DFT results

compound; symmetry; theory; theoretical band-gap energy [eV]
Ge2SbVO6; Amm2; DFT-HSE06; 2.52